Computed values

According to r²SCAN, lanthanum phosphate (space group P6_422) has a unit cell volume of 293.2 Å³, a number of atoms in the cell of 18 and a volume per atom of 16.29 Å³.